Calculated properties

According to r2SCAN+rVV10, Cs2Ni3S4 (P63/mmc) has a total magnetic moment per atom of 0.00 μ_B/atom.
According to r2SCAN+rVV10, from the Fermi surface, Nb2TaTe4 (P21/m, #11) has an average Drude plasma frequency of 1.74 eV.